Computed values

With PBEsol, we obtain for Ti2Ru2C3 [C2/m] a unit cell volume of 154.9 Å³, a number of formula units Z of 2 and a volume per atom of 11.07 Å³.
Calculations on corundum-type Mg$_{4}$O$_{9}$Ta$_{2}$ with r2SCAN yield a unit cell volume of 323.1 Å³ and a number of atoms in the cell of 30.
With r2SCAN, we obtain for Hf$_{3}$Li$_{5}$N$_{6}$ [P31m] a unit cell volume (Z = 1) of 147.3 Å³ and a volume per atom of 10.52 Å³.
Calculations on Ca$_{6}$Li$_{2}$Mg$_{3}$S$_{12}$Zr [C2] with r2SCAN+rVV10 yield a unit cell volume of 1056 Å³ and a number of formula units Z of 2.